First-principles data

formula & space group & functional & remark & result \\
\hline
IrPt₇ & No. 65 & PET-OMat-S (machine-learned potential) & - & conventional cell volume (Z = 2) 247.7 Å³; volume per atom 15.48 Å³ \\
TiRe & No. 221 & LDA & - & conventional cell volume (Z = 1) 28.59 Å³ \\
Pb₂SnNbO₆ & No. 123 & SevenNet-l3i5 (machine-learned potential) & - & conventional cell volume (10 atoms) 140.3 Å³ \\
MgSbTe₂Br & No. 12 & PET-OMAD-S (machine-learned potential) & - & conventional cell volume 617.1 Å³; number of formula units Z 4 \\
Ta₃NbSe₂ & No. 99 & r2SCAN+rVV10 & - & conventional cell volume (6 atoms) 113.1 Å³ \\
α-Na₂MoO₄ & - & r2SCAN & - & conventional cell volume (56 atoms) 745.4 Å³; volume per atom 13.31 Å³ \\
HfTiON₂ & No. 73 & r2SCANh & - & conventional cell volume (80 atoms) 920.0 Å³; volume per atom 11.50 Å³ \\
Mg₂HgSe₃ & No. 9 & r2SCAN & - & conventional cell volume (24 atoms) 654.7 Å³ \\
Ir₂Ni₁₀Cu₃Au & No. 47 & PBEsol & - & conventional cell volume 183.9 Å³; number of atoms in the cell 16 \\
HfZr2N3 & C2/m & PET-OMat-S (machine-learned potential) & - & conventional cell volume (24 atoms) 287.5 Å³ \\
Rh₅TlAl₄ & No. 123 & PET-OMAD-S (machine-learned potential) & - & conventional cell volume 139.7 Å³; number of formula units Z 1 \\
Cs₁₆Ag₇Bi₈InBr₄₈ & No. 148 & HSE06 & - & conventional cell volume (hexagonal axes, 240 atoms) 9122 Å³; volume per atom 38.01 Å³ \\
Li₂SiO₃ & No. 36 & SevenNet-l3i5 (machine-learned potential) & - & conventional cell volume 245.2 Å³; number of formula units Z 4 \\
Ca₄O₃ & No. 215 & LDA & - & conventional cell volume 139.9 Å³; number of formula units Z 1 \\
TaAu2 & I4/mmm & r2SCAN & - & conventional cell volume (Z = 10) 526.5 Å³; volume per atom 17.55 Å³ \\
Fe₄Co₈GaSi₃ & No. 166 & PBE & - & conventional cell volume (hexagonal axes) 541.0 Å³; number of formula units Z 3 \\
SnSi₂N₄ & No. 6 & r2SCAN & - & conventional cell volume (14 atoms) 170.7 Å³; volume per atom 12.19 Å³ \\
Sc₃Ru₂Cu & No. 65 & r2SCAN & - & conventional cell volume (12 atoms) 197.5 Å³ \\
SrGa₂ & No. 191 & r2SCAN & - & conventional cell volume (3 atoms) 77.04 Å³; volume per atom 25.68 Å³ \\
Y₆AuAg₅ & No. 10 & r2SCAN & - & conventional cell volume 283.8 Å³; number of formula units Z 1; volume per atom 23.65 Å³ \\
L21 Ru₂VSi & - & OFR2 & - & conventional cell volume 203.4 Å³; number of formula units Z 4 \\
LiZrIrSi & No. 216 & MS2 & - & conventional cell volume (Z = 4) 234.0 Å³ \\
alpha-As₂Te₃ & - & r2SCAN+D3(BJ) & - & conventional cell volume 580.0 Å³; number of atoms in the cell 20; volume per atom 29.00 Å³ \\
BN & No. 225 & PET-OMAD-S (machine-learned potential) & - & conventional cell volume (8 atoms) 42.24 Å³ \\
Zr₃Ga₃C₅ & No. 194 & PBEsol & - & conventional cell volume (Z = 2) 271.0 Å³ \\
TiWAl₁₀ & No. 149 & r2SCAN & doubtful & conventional cell volume 186.1 Å³; number of atoms in the cell 12; volume per atom 15.51 Å³ \\
ilmenite-type LiAsO3 & R-3 & r2SCAN+rVV10 & - & conventional cell volume (hexagonal axes) 281.1 Å³; number of formula units Z 6 \\
C15 TaCo2 & Fd-3m & PBE0 & - & conventional cell volume 326.4 Å³; number of formula units Z 8 \\
AlPTe₃Se & No. 1 & vdW-DF3-opt2 & - & conventional cell volume (6 atoms) 183.1 Å³ \\
Mg₆ZnSe₇ & No. 166 & PBE & - & conventional cell volume (hexagonal axes, Z = 3) 868.1 Å³; volume per atom 20.67 Å³ \\
NiSi₂ & No. 225 & PBEsol & - & conventional cell volume (Z = 4) 158.0 Å³; volume per atom 13.17 Å³ \\
Au₅Ag & No. 10 & PET-OMAD-S (machine-learned potential) & - & conventional cell volume 101.3 Å³; number of atoms in the cell 6; volume per atom 16.89 Å³ \\